Computed values

Pd2NiBa8 (C2/m) was studied in r²SCAN+rVV10, where its electrons per atom (filled shells, Ba 5p) equals 6.0, its band centre from the Fermi level (filled shells, Ba 5p) equals -14.31 eV, its electrons per atom (filled shells, Ni 3d) equals 9.2, its band centre from the Fermi level (filled shells, Ni 3d) equals -1.55 eV, its electrons per atom (filled shells, Pd 4d) equals 9.7 and its band centre from the Fermi level (filled shells, Pd 4d) equals -2.70 eV. Within HSE06, AuAgBaSb2 (P4/nmm) is found to have a calculated band gap of 0.0 eV. Co3CuN (Pm-3m) was studied in PBEsol, where its electron phonon coupling lambda (carriers by spin, minority) equals 0.70 and its transport electron phonon coupling (carriers by spin, minority) equals 0.86. Within r²SCAN+rVV10, Hf3CBi2 (Immm) is found to have a bulk modulus of 59 GPa. Within r²SCAN+U, SrNiP2O8 (C2/m) is found to have a nearest neighbours (P–O) of 1.51 Å, a nearest neighbours (Ni–O) of 1.83 Å and a nearest neighbours (Sr–O) of 2.59 Å. Within r²SCAN+U, Rh3MnLi2O8 (R-3m) is found to have an energy of formation of -1.5 eV per atom. ZrFeF6 (P4/mmm) (P4/mmm-ordered, unlike-pair fraction 33%) was studied in r2SCAN, where its volume equals 17 Å³ per atom. AuCu3Ti4 (P4mm) was studied in r2SCAN, where its electrons per atom (filled shells, Ti 3d) equals 3.0, its band centre from the Fermi level (filled shells, Ti 3d) equals -1.44 eV, its electrons per atom (filled shells, Cu 3d) equals 9.7, its band centre from the Fermi level (filled shells, Cu 3d) equals -3.30 eV, its electrons per atom (filled shells, Au 5d) equals 9.5 and its band centre from the Fermi level (filled shells, Au 5d) equals -5.73 eV. FeAs2 (Pnnm) was studied in r²SCAN + spin-orbit coupling (remark: The undoped crystal's own electrons and holes change the coefficient by 10 μV/K or more up to 10¹⁹ per cm³ at 600 K and up to 10²⁰ at 900 K, and the second set's often at heavier doping and lower temperature too. Those values, of which some even have their sign reversed, hang on the gap, and on giving electrons and holes the same relaxation time. r2SCAN usually makes a gap too narrow. HSE06 gives these bands a gap of 1.29 eV), where its undoped conductivity over relaxation time (a, 300 K) equals 0.00055 ×10¹⁸ per Ω m s, its undoped conductivity over relaxation time (a, 600 K) equals 0.19 ×10¹⁸ per Ω m s, its undoped conductivity over relaxation time (a, 900 K) equals 1.6 ×10¹⁸ per Ω m s, its undoped conductivity over relaxation time (b, 300 K) equals 0.00023 ×10¹⁸ per Ω m s, its undoped conductivity over relaxation time (b, 600 K) equals 0.094 ×10¹⁸ per Ω m s and its undoped conductivity over relaxation time (b, 900 K) equals 0.89 ×10¹⁸ per Ω m s. Within r2SCAN, double perovskite ReMnCa2O6 (P21/c) is found to have an energy of formation of -2.5 eV per atom. Zn8Au2Mn (Immm) was studied in r2SCAN, where its log moment slope with log volume equals 0.70 and its hydrostatic bulk modulus equals 96.5 GPa. CuSbSe (P213) was studied in r2SCAN, where its interband ε2 (3 eV) equals 13 and its interband ε2 (5 eV) equals 6.6. Within r2SCAN, Ag2SrRb2H6 (R-3m) is found to have an electron mass (in the ab plane) of 0.96 m_e and an electron mass (along c) of 0.68 m_e. Within r2SCAN, SrGeSeO6 (P312) is found to have a mean phonon frequency (Sr) of 133 cm-1, a mean phonon frequency (Ge) of 287 cm-1, a mean phonon frequency (Se) of 334 cm-1 and a mean phonon frequency (O) of 494 cm-1. Within r2SCAN, a (511)-oriented surface of Au2AgPd2 (Cmmm) is found to have a surface energy of 1.2 J/m². Within r²SCAN+rVV10, K4Na2SbAs (P-6m2) is found to have a mean electron mass of 0.17 electron masses. NiZnSrF6 (P-31c) was studied in r²SCAN+U and HSE06, where its electronic permittivity equals 2.14, its ionic permittivity equals 4.45, its refractive index equals 1.46, its birefringence equals 0.024, its reflectance below the gap equals 0.035 and its electronic polarisability equals 8.27 Å³ per formula unit. V3GeC (Cmcm) was studied in r2SCAN, where its interband ε2 (3 eV) equals 13 and its interband ε2 (5 eV) equals 12. Fe4Al3B2 (P4/mmm) was studied in r2SCAN, where its field gradient Vzz (B) equals 0.53 ×10²¹ V/m², its field gradient's asymmetry (B) equals 0.04, its quadrupole coupling size (B) equals 0.521 MHz and its highest NQR line (B) equals 0.261 MHz. Within r2SCAN, Al4SbAs3 (Pm-3m) is found to have a volume of 20 Å³ per atom. Within r²SCAN+rVV10, Ag5Te6 (C2/m) is found to have a mean Bader basin volume (Ag) of 19.1 Å³ and a mean Bader basin volume (Te) of 31.5 Å³. Within r²SCAN+D3(BJ), AuRh2La5 (Fmmm) is found to have a density of states within about 0.4 eV of the Fermi level of 1.024 states/eV per atom. magnesium metavanadate (MgV2O6) (C2/c) was studied in r2SCAN, where its mean on site force constant (Mg) equals 132 N/m, its mean on site force constant (V) equals 780 N/m and its mean on site force constant (O) equals 265 N/m. A N interstitial in Al3GaN4 (P-43m) was studied in r²SCAN with HSE06 band edges (remark: further charges may be stable), where its emission width at 300 K (hole capture at charge 0) equals 0.78 eV.